{"formula": "InAuPdSn", "sg": "P3m1, No. 156", "xc": "GGA-PBEsol", "density of states within about 0.2 eV of the Fermi level [states/eV per atom]": 0.482, "mean Fermi velocity [10⁵ m/s]": 8.307, "shear modulus (Hill average) [GPa]": 23.05, "Young's modulus (Hill average) [GPa]": 64.47, "elastic constant C11 [GPa]": 118.0, "elastic constant C12 [GPa]": 100.3}
{"formula": "CuAg2Sn", "sg": "Fm-3m, No. 225", "case": "on the lattice of LiAg2Sn", "xc": "DFT-LDA", "density of states within about 0.2 eV of the Fermi level [states/eV per atom]": 0.211, "mean Fermi velocity [10⁵ m/s]": 12.01}
{"formula": "L12 TaIr3", "sg": "Pm-3m, No. 221", "xc": "optB88-vdW", "density of states within about 0.2 eV of the Fermi level [states/eV per atom]": 0.366, "mean Fermi velocity [10⁵ m/s]": 6.084}
{"formula": "TiNiSi2", "case": "(100)-oriented slab, about 8 Å thick (on the ordered crystal's own axes)", "xc": "RPBE", "density of states within about 0.2 eV of the Fermi level [states/eV per atom]": 0.469}
{"formula": "NbSe2", "case": "two-dimensional structure, two layers, parallel, Se over Se", "xc": "rev-vdW-DF2", "density of states within about 0.2 eV of the Fermi level [states/eV per atom]": 0.921, "binding energy of the two layers [J/m²]": 0.273}
{"formula": "Hf2NbCN2", "sg": "P3m1, No. 156", "xc": "vdW-DF-cx", "density of states within about 0.2 eV of the Fermi level [states/eV per atom]": 0.286}
{"formula": "hexagonal close-packed Re", "observed": "shear modulus = 186 GPa, Young's modulus = 462 GPa (hcp), C11 = 616 GPa (hcp), C12 = 277 GPa (hexagonal, single crystal, 293 K, ultrasonic)", "xc": "GGA-PBEsol", "density of states within about 0.2 eV of the Fermi level [states/eV per atom]": 0.780, "mean Fermi velocity [10⁵ m/s]": 5.167, "shear modulus (Hill average) [GPa]": 186.2, "Young's modulus (Hill average) [GPa]": 484.1, "elastic constant C11 [GPa]": 660.5, "elastic constant C12 [GPa]": 299.4}
{"formula": "L12 TiRh3", "xc": "GGA-PBEsol", "density of states within about 0.2 eV of the Fermi level [states/eV per atom]": 0.920, "mean Fermi velocity [10⁵ m/s]": 4.056, "shear modulus (Hill average) [GPa]": 140.9, "Young's modulus (Hill average) [GPa]": 358.2, "elastic constant C11 [GPa]": 381.1, "elastic constant C12 [GPa]": 200.6}
{"formula": "Nb2HfCN2", "sg": "I4/mmm, No. 139", "xc": "DFT-LDA", "density of states within about 0.2 eV of the Fermi level [states/eV per atom]": 0.388}
{"formula": "α-Ta2C", "case": "at 9 GPa", "xc": "GGA-PBE", "density of states within about 0.2 eV of the Fermi level [states/eV per atom]": 0.228, "mean Fermi velocity [10⁵ m/s]": 4.528}
{"formula": "Mo2RhCu", "sg": "P4mm, No. 99", "xc": "GGA-PBE", "density of states within about 0.2 eV of the Fermi level [states/eV per atom]": 1.221, "mean Fermi velocity [10⁵ m/s]": 2.273}
{"formula": "RhCuAg2", "sg": "P4/mmm, No. 123", "xc": "WC", "density of states within about 0.2 eV of the Fermi level [states/eV per atom]": 0.838, "mean Fermi velocity [10⁵ m/s]": 3.814, "spin polarisation near the Fermi level [%]": -26.93, "largest spin moment on one atom [μB]": 0.377}
{"formula": "B2 YZn", "sg": "Pm-3m", "xc": "GGA-PBEsol", "density of states within about 0.2 eV of the Fermi level [states/eV per atom]": 1.141, "mean Fermi velocity [10⁵ m/s]": 2.918, "Drude plasma energy (mean over directions) [eV]": 4.152, "resistivity times mean free path, ρλ (mean over directions) [10⁻¹⁶ Ω m²]": 10.05}
{"formula": "TiP-type ZrAs", "sg": "P63/mmc", "case": "+2% biaxial strain in the (0001) plane", "xc": "r²SCAN", "density of states within about 0.2 eV of the Fermi level [states/eV per atom]": 0.350, "energy relative to the unstrained cell [meV/atom]": 9.469, "mean in-plane stress, positive in tension [GPa]": 3.626}
{"formula": "BaAl4", "sg": "I4/mmm, No. 139", "xc": "DFT-LDA", "density of states within about 0.2 eV of the Fermi level [states/eV per atom]": 0.268}
{"formula": "Ti2AlC MAX phase", "sg": "P63/mmc", "case": "on the lattice of Ti2GaC", "xc": "PW91", "density of states within about 0.2 eV of the Fermi level [states/eV per atom]": 0.340}